Calculations on Co$_2$Ni$_5$Ir in Immm with r2SCAN yield a magnetization of 1.06 T and a spin polarization P at the Fermi energy of -62 %.
Calculations on Ba4Sn2F in I4/mmm with r2SCAN yield a Ba 5d projected DOS at the Fermi level (states/eV per Ba atom) of 0.30, a Sn 5s projected DOS at the Fermi level (states/eV per Sn atom) of 0.008, a Sn 5p projected DOS at the Fermi level (states/eV per Sn atom) of 1.24 and a F 2p projected DOS at the Fermi level (states/eV per F atom) of 0.007.
With r2SCAN+rVV10, we obtain for C$_{11}$H$_{15}$Cl$_6$NO$_3$ in P2$_1$ an avg. Bader vol. (C) of 7.1 Å^3, an avg. Bader vol. (H) of 5.7 Å^3, an avg. Bader vol. (O) of 17.2 Å^3, an avg. Bader vol. (N) of 13.6 Å^3 and an avg. Bader vol. (Cl) of 28.1 Å^3.
Calculations on Mg$_2$SnGeP$_4$ in I$\bar{4}$ with r2SCAN yield a Mg c-axis RMS displacement at 298 K of 0.114 angstrom, a square root of the mean-square displacement (MSD) of Mg along an axis normal to c at 298 K of 0.106 angstrom, a Sn c-axis RMS displacement at 298 K of 0.090 angstrom, a square root of the mean-square displacement (MSD) of Sn along an axis normal to c at 298 K of 0.093 angstrom, a Ge c-axis RMS displacement at 298 K of 0.086 angstrom and a square root of the mean-square displacement (MSD) of Ge along an axis normal to c at 298 K of 0.089 angstrom.
With r2SCAN, we obtain for LiAl(PO$_4$)(OH) in P$\bar{1}$ (absolute temperature 300 K) a 50% thermal conductivity accumulation frequency at 100 nm grain size of 125 cm⁻¹ and a 90% thermal conductivity accumulation frequency at 100 nm grain size of 301 cm⁻¹.
Calculations on LiPt$_7$ in Fm$\bar{3}$m with isotropic Eliashberg theory in r2SCAN yield a superconducting transition temperature from isotropic Eliashberg theory of 0.7 K.
Calculations on erbium cobalt silicide (ErCo9Si2) in I41/amd with r2SCAN yield an occupation n_5d per Er atom of 2.3, an occupied Er 5d band center relative to the Fermi level of -2.84 eV, an occupation n_3d per Co atom of 7.8, an occupied Co 3d band center relative to the Fermi level of -2.55 eV, an occupation n_3p per Si atom of 3.2 and an occupied Si 3p band center relative to the Fermi level of -4.81 eV.
With r2SCAN, we obtain for Ni$_2$BeSi$_2$ in P$\bar{3}$m1 a Be NQCC (absolute value) of 0.697 MHz, a highest ν$_{NQR}$(Be) of 0.349 MHz, a principal component of the electric field gradient at the silicon site of -3.07 ×10²¹ V/m² and an EFG asymmetry parameter η at the Si site of 0.00.